Computed values

siderite (iron(II) carbonate) (#167) / r²SCAN / lattice parameter c 15.277 angstrom; vs measured: a = 4.692, c = 15.38 Å (siderite, single crystal, X-ray diffraction)
tetragonal N2 O1 Zr2 (#139), +1% equibiaxial strain in (100) / PBEsol / lattice parameter c 11.13 angstrom / ρ 4.257 g/cc / average nearest-neighbor distance 2.039 angstrom / minimum distance from N to its nearest neighbors 2.145 angstrom / maximum first-shell bond length around nitrogen 2.160 angstrom / strain perpendicular to the (100) plane -1.381 %
trigonal S1 Sn6 Te5 (#164), -3% equibiaxial strain in (10-10) / r²SCAN / lattice parameter c 21.07 angstrom / ρ 6.386 g/cc / average nearest-neighbor distance 3.069 angstrom / minimum distance from Te to its nearest neighbors 3.123 angstrom / maximum first-shell bond length around tellurium 3.192 angstrom / strain perpendicular to the (10-10) plane 3.028 %
tetragonal Mg2 Nb1 Pd3 (#123), -1% equibiaxial strain in (100) / r²SCAN / lattice parameter c 10.79 angstrom / ρ 8.207 g/cc / average nearest-neighbor distance 2.731 angstrom / minimum distance from Mg to its nearest neighbors 2.709 angstrom / maximum first-shell bond length around magnesium 2.965 angstrom / strain perpendicular to the (100) plane 0.723 %
tetragonal Ag2 Pb1 S4 Sr1 (#121), uniaxially strained by +1.5% along [100] / r²SCAN / lattice parameter c 7.785 angstrom / ρ 5.554 g/cc / average nearest-neighbor distance 2.613 angstrom / minimum distance from S to its nearest neighbors 2.494 angstrom / maximum first-shell bond length around sulfur 2.500 angstrom / strain averaged over the two transverse directions -0.475 %